Calculated properties

MgHfZr6 (P4/mmm) by DFT-r2SCAN -> imaginary dielectric function ε2 (interband only) at 3 eV 14, imaginary dielectric function ε2 (interband only) at 5 eV 7.2
Ca2RhPd (P4/mmm) by DFT-r2SCAN -> imaginary dielectric function ε2 (interband only) at 0.5 eV 38, imaginary dielectric function ε2 (interband only) at 0.75 eV 41, imaginary dielectric function ε2 (interband only) at 1 eV 34, imaginary dielectric function ε2 (interband only) at 1.25 eV 23, imaginary dielectric function ε2 (interband only) at 1.5 eV 16, imaginary dielectric function ε2 (interband only) at 2 eV 9.8
full-Heusler LiPd2Ge by DFT-r2SCAN -> imaginary dielectric function ε2 (interband only) at 0.5 eV 55, imaginary dielectric function ε2 (interband only) at 0.75 eV 18, imaginary dielectric function ε2 (interband only) at 1 eV 7.2, imaginary dielectric function ε2 (interband only) at 1.25 eV 4.1, imaginary dielectric function ε2 (interband only) at 1.5 eV 3.5, imaginary dielectric function ε2 (interband only) at 2 eV 4.7
Zn2Ga5Al2 (P-1) by DFT-r2SCAN -> imaginary dielectric function ε2 (interband only) at 0.5 eV 182, imaginary dielectric function ε2 (interband only) at 0.75 eV 118, imaginary dielectric function ε2 (interband only) at 1 eV 82, imaginary dielectric function ε2 (interband only) at 1.25 eV 61, imaginary dielectric function ε2 (interband only) at 1.5 eV 49, imaginary dielectric function ε2 (interband only) at 2 eV 33
ZrSn (Pnma) by DFT-r2SCAN -> imaginary dielectric function ε2 (interband only) at 3 eV 13, imaginary dielectric function ε2 (interband only) at 5 eV 14
La2MgZn4Ge3 (P-4m2) by DFT-r2SCAN -> imaginary dielectric function ε2 (interband only) at 0.5 eV 58, imaginary dielectric function ε2 (interband only) at 0.75 eV 38, imaginary dielectric function ε2 (interband only) at 1 eV 36, imaginary dielectric function ε2 (interband only) at 1.25 eV 29, imaginary dielectric function ε2 (interband only) at 1.5 eV 24, imaginary dielectric function ε2 (interband only) at 2 eV 22
Hf2Au8Al (Immm) by DFT-r2SCAN -> imaginary dielectric function ε2 (interband only) at 3 eV 13, imaginary dielectric function ε2 (interband only) at 5 eV 8.8
Sr3Au4 (Immm) by DFT-r2SCAN -> imaginary dielectric function ε2 (interband only) at 0.5 eV 29, imaginary dielectric function ε2 (interband only) at 0.75 eV 15, imaginary dielectric function ε2 (interband only) at 1 eV 12, imaginary dielectric function ε2 (interband only) at 1.25 eV 14, imaginary dielectric function ε2 (interband only) at 1.5 eV 13, imaginary dielectric function ε2 (interband only) at 2 eV 12
Pt2ZrSi (Cmcm) by DFT-r2SCAN -> imaginary dielectric function ε2 (interband only) at 0.5 eV 18, imaginary dielectric function ε2 (interband only) at 0.75 eV 15, imaginary dielectric function ε2 (interband only) at 1 eV 14, imaginary dielectric function ε2 (interband only) at 1.25 eV 14, imaginary dielectric function ε2 (interband only) at 1.5 eV 16, imaginary dielectric function ε2 (interband only) at 2 eV 24
RuRh4Pt4 (I4/mmm) by DFT-r2SCAN -> imaginary dielectric function ε2 (interband only) at 3 eV 15, imaginary dielectric function ε2 (interband only) at 5 eV 4.4
Mg2Ag7Sn2Sb (Cmmm) by DFT-r2SCAN -> imaginary dielectric function ε2 (interband only) at 0.5 eV 92, imaginary dielectric function ε2 (interband only) at 0.75 eV 57, imaginary dielectric function ε2 (interband only) at 1 eV 36, imaginary dielectric function ε2 (interband only) at 1.25 eV 20, imaginary dielectric function ε2 (interband only) at 1.5 eV 18, imaginary dielectric function ε2 (interband only) at 2 eV 17
krutaite (CuSe2) by DFT-r2SCAN -> imaginary dielectric function ε2 (interband only) at 0.5 eV 37, imaginary dielectric function ε2 (interband only) at 0.75 eV 21, imaginary dielectric function ε2 (interband only) at 1 eV 11, imaginary dielectric function ε2 (interband only) at 1.25 eV 6.9, imaginary dielectric function ε2 (interband only) at 1.5 eV 4.5, imaginary dielectric function ε2 (interband only) at 2 eV 4.3
SrMg4Sn2 (P42/mnm) by DFT-r2SCAN -> imaginary dielectric function ε2 (interband only) at 3 eV 16, imaginary dielectric function ε2 (interband only) at 5 eV 3.7
NbCr2Ni9 (P4/mmm) by DFT-r2SCAN -> imaginary dielectric function ε2 (interband only) at 0.5 eV 90, imaginary dielectric function ε2 (interband only) at 0.75 eV 62, imaginary dielectric function ε2 (interband only) at 1 eV 46, imaginary dielectric function ε2 (interband only) at 1.25 eV 38, imaginary dielectric function ε2 (interband only) at 1.5 eV 41, imaginary dielectric function ε2 (interband only) at 2 eV 40
Ba5Pb3 (I4/mcm) by DFT-r2SCAN -> imaginary dielectric function ε2 (interband only) at 0.5 eV 8.5, imaginary dielectric function ε2 (interband only) at 0.75 eV 11, imaginary dielectric function ε2 (interband only) at 1 eV 13, imaginary dielectric function ε2 (interband only) at 1.25 eV 12, imaginary dielectric function ε2 (interband only) at 1.5 eV 16, imaginary dielectric function ε2 (interband only) at 2 eV 18
Pt3AuBe2 (P4/mmm) by DFT-r2SCAN -> imaginary dielectric function ε2 (interband only) at 0.5 eV 28, imaginary dielectric function ε2 (interband only) at 0.75 eV 32, imaginary dielectric function ε2 (interband only) at 1 eV 30, imaginary dielectric function ε2 (interband only) at 1.25 eV 27, imaginary dielectric function ε2 (interband only) at 1.5 eV 25, imaginary dielectric function ε2 (interband only) at 2 eV 19
TiNbPd2 (P4/mmm) by DFT-r2SCAN -> imaginary dielectric function ε2 (interband only) at 3 eV 14, imaginary dielectric function ε2 (interband only) at 5 eV 10
Ti4GeSiN2 (P-6m2) by DFT-r2SCAN -> imaginary dielectric function ε2 (interband only) at 0.5 eV 37, imaginary dielectric function ε2 (interband only) at 0.75 eV 37, imaginary dielectric function ε2 (interband only) at 1 eV 41, imaginary dielectric function ε2 (interband only) at 1.25 eV 30, imaginary dielectric function ε2 (interband only) at 1.5 eV 17, imaginary dielectric function ε2 (interband only) at 2 eV 21
Ti2TaW (Imma) by DFT-r2SCAN -> imaginary dielectric function ε2 (interband only) at 0.5 eV 75, imaginary dielectric function ε2 (interband only) at 0.75 eV 53, imaginary dielectric function ε2 (interband only) at 1 eV 32, imaginary dielectric function ε2 (interband only) at 1.25 eV 24, imaginary dielectric function ε2 (interband only) at 1.5 eV 22, imaginary dielectric function ε2 (interband only) at 2 eV 17
Ba2PtAg2 (C2/m) by DFT-r2SCAN -> imaginary dielectric function ε2 (interband only) at 3 eV 8.4, imaginary dielectric function ε2 (interband only) at 5 eV 3.5
SrSc4S6 (Cmcm) by DFT-r2SCAN -> imaginary dielectric function ε2 (interband only) at 3 eV 3.7, imaginary dielectric function ε2 (interband only) at 5 eV 6.5
CaPd3 (I4/mmm) by DFT-r2SCAN -> imaginary dielectric function ε2 (interband only) at 3 eV 12, imaginary dielectric function ε2 (interband only) at 5 eV 6.2
MnRhPdAl (I-4m2) by DFT-r2SCAN -> imaginary dielectric function ε2 (interband only) at 3 eV 13, imaginary dielectric function ε2 (interband only) at 5 eV 6.5
TaNi4Zn3 (P4/mmm) by DFT-r2SCAN -> imaginary dielectric function ε2 (interband only) at 0.5 eV 87, imaginary dielectric function ε2 (interband only) at 0.75 eV 46, imaginary dielectric function ε2 (interband only) at 1 eV 32, imaginary dielectric function ε2 (interband only) at 1.25 eV 27, imaginary dielectric function ε2 (interband only) at 1.5 eV 24, imaginary dielectric function ε2 (interband only) at 2 eV 16